With DFT (PBEsol), we obtain for NiAuAgIn (No. 216) a unit-cell volume (Z = 4) of 256.5 Å³.